Calculated properties

When gruzdevite (Hg3Cu6Sb4S12) is calculated with r²SCAN, the gap slope with pressure is 49.8 meV/GPa, the calculated gap slope with log volume is -2.91 eV, the calculated least direct gap slope with log volume is -2.91 eV and the hydrostatic bulk modulus is 58.4 GPa.